{"formula": "tetragonal Hf3TaIn8", "sg": "I4/mmm, no. 139", "xc": "MACE-MPA-0 (machine-learned potential)", "K_0 [GPa]": 83}
{"formula": "orthorhombic Nb3B4(001) on Cu3Au-type VIr3(110)", "xc": "r2SCAN+rVV10", "work of separation W_sep [J/m2]": 5.11, "shortest distance across the interface [Å]": 2.38, "contact potential difference Φ(film) − Φ(substrate) [eV]": -0.610}